Computed values

[DFT (r2SCAN)] BaNiGa in P2_1/c, no. 14: ΔE_hull = 0.0 meV/atom, atomisation energy per atom = 3.55 eV per atom, density of states at the Fermi level = 0.66 per eV per atom, bare Sommerfeld coefficient = 4.65 mJ/(mol K²), ρ_calc = 5.80 g cm⁻³
[r2SCAN+rVV10] rock-salt LaAs in Fm-3m: ΔE_hull = 0.0 meV/atom, atomisation energy per atom = 5.48 eV per atom, density of states at the Fermi level = 0.02 per eV per atom, bare Sommerfeld coefficient = 0.10 mJ/(mol K²), ρ_calc = 6.03 g cm⁻³ [measured: cohesive energy 1039 kJ/mol (heats of formation)]
[DFT (r2SCAN)] TiFeIrIn in F-43m, no. 216: ΔE_hull = 132 meV/atom, atomisation energy per atom = 5.08 eV per atom, density of states at the Fermi level = 0.53 per eV per atom, bare Sommerfeld coefficient = 5.04 mJ/(mol K²), ρ_calc = 11.13 g cm⁻³, formation enthalpy with spin-orbit coupling = -0.361 eV per atom
[r2SCAN+rVV10] Cu2Te3 in R-3m: ΔE_hull = 67 meV/atom, atomisation energy per atom = 3.14 eV per atom, density of states at the Fermi level = 0.55 per eV per atom, bare Sommerfeld coefficient = 6.45 mJ/(mol K²), ρ_calc = 7.66 g cm⁻³, formation enthalpy with spin-orbit coupling = 0.012 eV per atom